{"compound": "Ti2PtP2", "space_group": "P63/mmc", "method": "r2SCAN", "conventional cell volume (10 atoms) [Å³]": 157.5}